Calculated properties

With r2SCAN, we obtain for MnLaBaN4 (space group P2_1/m) a stiffness coefficient c11 of 111 GPa, a stiffness coefficient c12 of 43.1 GPa, a stiffness coefficient c13 of 58.1 GPa, a stiffness coefficient c22 of 122 GPa, a stiffness coefficient c23 of 47.1 GPa and a stiffness coefficient c33 of 112 GPa.
Calculations on IrAgZn4 (space group C2/m) with r2SCAN yield a stiffness coefficient c11 of 187 GPa, a stiffness coefficient c12 of 95.9 GPa, a stiffness coefficient c13 of 104 GPa, a stiffness coefficient c22 of 193 GPa, a stiffness coefficient c23 of 106 GPa and a stiffness coefficient c33 of 158 GPa.
Calculations on Ga5ZnAg6 (space group C2/m) with r2SCAN yield a stiffness coefficient c11 of 147 GPa, a stiffness coefficient c12 of 63.2 GPa, a stiffness coefficient c13 of 66.9 GPa, a stiffness coefficient c22 of 120 GPa, a stiffness coefficient c23 of 86.7 GPa and a stiffness coefficient c33 of 87.6 GPa.
With r2SCAN, we obtain for Sc2Mg5Al (space group Amm2) a stiffness coefficient c44 of 17.1 GPa, a stiffness coefficient c55 of 31.1 GPa and a stiffness coefficient c66 of 21.4 GPa.